Calculated properties

Formula & Symmetry & Theory & Result \\
\hline
BaSrGa2Sn2 & P4mm & LDA & unit cell volume (6 atoms) 171.2 Å³ \\
CuFeAtO$_6$ & P4$_2$nm & r²SCAN+U & cell volume V 205.4 Å³; number of formula units Z 2 \\
BaCuBSe$_3$ & C2/m & GGA-PBEsol & cell volume V (Z = 4) 561.9 Å³ \\
intermetallic FeNi$_5$ & P$\bar{3}$m1 & EAM (force field) & volume of the unit cell 66.00 Å³; number of atoms in the cell 6; volume per atom 11.00 Å³ \\
Ba$_2$CdAs$_2$ (barium cadmium arsenide) & Cmc2$_1$ & optB86b-vdW & cell volume V 641.4 Å³; number of formula units Z 4 \\
Pb$_3$Mg$_2$Se$_2$Te$_3$ & Immm & r²SCAN & conventional cell volume (20 atoms) 590.0 Å³ \\
2H-WS$_2$ & - & r²SCAN+rVV10 & volume of the conventional unit cell 108.4 Å³; number of atoms in the cell 6 \\
GeSi2 & P-3m1 & GFN1-xTB (tight binding) & volume of the conventional unit cell (6 atoms) 136.7 Å³ \\
CsPSSe2 & Immm & TM & unit cell volume (Z = 4) 626.3 Å³ \\
LiAlTe2 & I-42d & GGA-PBEsol & cell volume V 472.6 Å³; number of atoms in the cell 16 \\
intermetallic Ag$_3$Cu$_3$Sn$_2$ & Pm & RPBE & unit cell volume (8 atoms) 144.2 Å³ \\
Ge$_2$Si$_9$C$_5$ & R3m & PET-OMAD-S (machine-learned potential) & unit cell volume (hexagonal axes, Z = 3) 684.3 Å³ \\
PbSnTe$_2$ (lead tin telluride) & C2/m & GGA-PBEsol & volume of the unit cell 775.0 Å³; number of formula units Z 6 \\
HgIn$_4$Sb$_4$Se & R3m & PET-OMat-S (machine-learned potential) & unit-cell volume (hexagonal axes, 30 atoms) 1067 Å³ \\
YAgS$_2$ (yttrium silver sulfide) & Pmm2 & SevenNet-l3i5 (machine-learned potential) & cell volume V (Z = 1) 84.98 Å³; volume per atom 21.25 Å³ \\
Cs2AgAuCl6 & I4/mmm & GGA-PBEsol & cell volume V 568.6 Å³; number of atoms in the cell 20 \\